Q: What does r²SCAN with HSE06's shift give for amorphous Sb18Ge14Se68 (remark: a learned potential made the glass; this method failed a lab check: Tauc gap, between like materials)?
A: The calculated Tauc gap is 1.599 eV.